First-principles data

| formula | symmetry | case | theory | result |
|---|---|---|---|---|
| Cs2NiFeS4 | Fddd | - | r2SCAN+rVV10 shifted to the HSE06 gap | theoretical blueshift of the absorption onset from the bandgap 0.00 eV; photon energy at which the direct absorption coefficient reaches 10 μm⁻¹ 1.65 eV; direct contribution to the absorption coefficient at 589 nm 28 per μm; theoretical maximum power conversion efficiency of a 0.5 μm thick solar cell from direct absorption 29.9 % |
| Mg2Pd9Ta | No. 123 | - | r2SCAN | reflectance at a wavelength of 450 nm 58 %; reflectance at a wavelength of 550 nm 66 %; reflectance at a wavelength of 633 nm 64 %; reflectance at a wavelength of 650 nm 64 % |
| Pd5AuBi | P4/mmm | - | HSE06 | electronic DOS in a window of about ±0.2 eV centered on the Fermi energy 0.409 states/eV per atom |
| primitive-mixed CuAu Cu2S4SnZn | - | n-type carriers | HSE06 + spin-orbit coupling | thermoelectric power at 600 K and a carrier density of 1e+18 cm⁻³ -454 uV/K; thermoelectric power at 600 K and a carrier density of 1e+19 cm⁻³ -262 uV/K; thermoelectric power at 600 K and a carrier density of 1e+20 cm⁻³ -106 uV/K |